Calculated properties

1. monoclinic Cu₂Fe₄V₆O₁₇ in Cm, No. 8: PBE+U cell volume V (Z = 2) 847.4 Å³
2. SD-Li₂PNO₂: revPBE+D3(BJ) conventional cell volume 225.8 Å³, number of formula units Z 4
3. cristobalite-type GeO₂ in P4₁2₁2, No. 92: GGA-PBEsol unit cell volume 178.2 Å³, number of atoms in the cell 12
4. tetragonal PbZrO₄ in I4₁/a, No. 88: r²SCAN unit-cell volume 292.3 Å³, number of atoms in the cell 24, volume per atom 12.18 Å³
5. cubic LiMgPtGe in F4̄3m, No. 216: r²SCAN unit-cell volume 237.9 Å³, number of atoms in the cell 16
6. hexagonal YSb in P6₃/mmc, No. 194: r²SCAN unit cell volume (Z = 4) 243.2 Å³
7. cubic Xe in Im3̄m, No. 229: SCAN+rVV10 unit cell volume (2 atoms) 116.6 Å³
8. trigonal CaMn₂Bi₂ in P3̄m1, No. 164: r²SCAN unit cell volume (5 atoms) 140.9 Å³, volume per atom 28.18 Å³
9. NbPt2Ge3 in Pm: HSE cell volume V 100.7 Å³, number of formula units Z 1
10. CaLaGaPb in Amm2: r²SCAN volume of the unit cell (8 atoms) 241.4 Å³
11. orthorhombic Cd₂Zn₃S₄Se in Imm2, No. 44: GGA-PBEsol cell volume V (20 atoms) 437.7 Å³
12. CdTh3Pa2Te4 in P4/mmm: r2SCAN+rVV10 cell volume 278.5 Å³, number of atoms in the cell 10